{"compound": "Ta2MoAu", "space_group": "Fm-3m", "method": "PBEsol", "frequency of the lowest Γ-point optical mode (negative values denote imaginary frequencies) [cm⁻¹]": 119.9}
{"compound": "Ag2GaAl6", "space_group": "Immm", "method": "r²SCAN", "reflectance at 450 nm [%]": 83, "reflectance at 550 nm [%]": 81, "reflectance at 633 nm [%]": 81, "reflectance at 650 nm [%]": 81}
{"compound": "rhombohedral K3Ag3CdBr8", "space_group": "R-3m, #166", "method": "r2SCAN+rVV10", "principal EFG component Vzz at the Cd site [×10²¹ V/m²]": 1.44, "electric field gradient asymmetry η at the cadmium nucleus": 0.00}
{"compound": "rhombohedral KCrN2", "space_group": "R32, #155", "method": "r²SCAN", "heat of formation [eV per atom]": -0.54}
{"compound": "monoclinic HfZr2PdNi3P4", "space_group": "Pm, #6", "method": "SevenNet-l3i5 (machine-learned potential)", "heat of formation [eV per atom]": -1.02}
{"compound": "scheelite-type CaZnF4", "system": "(101) surface plane, F-terminated, with Ca beneath, from the bulk band edges", "method": "r²SCAN", "surface ionization energy [eV]": 7.31}
{"compound": "Fm-3m MgS(100) on Pnma YCrO3(100), fit 3", "method": "r2SCAN+rVV10", "work of separation [J/m²]": 1.14, "shortest interatomic distance across the interface [Å]": 2.06, "interfacial dipole shift [eV]": 0.448}
{"compound": "non-crystalline Al2O3-SiO2-ZrO2 (molar ratio 40.8:50.7:8.5)", "method": "r2SCAN+rVV10", "remark": "a learned potential made the glass", "mass density [g/cm³]": 2.995, "elastic modulus [GPa]": 119.258, "avg. CN of cations": 4.451, "average nearest-neighbor bond length [Å]": 1.776, "energy of formation ΔEf [eV per atom]": -3.115}
{"compound": "triclinic BaHg2(AsO4)2", "space_group": "P-1, #2", "system": "(1-11) surface plane", "method": "r²SCAN", "surface formation energy [J/m²]": 0.36}
{"compound": "BaCu3Ga2", "space_group": "Cmcm", "method": "r²SCAN", "worst-axis ρ0λ [×10⁻¹⁶ Ω m²]": 25.5}
{"compound": "Ti6C2O3N", "space_group": "C2/m", "method": "r²SCAN", "shortest Ti–C distance [Å]": 2.07, "shortest Ti–N distance [Å]": 2.09, "shortest Ti–O distance [Å]": 2.20}
{"compound": "SnSF2", "space_group": "P-6m2", "method": "r2SCAN+rVV10", "atomic volume [Å³/atom]": 19.6}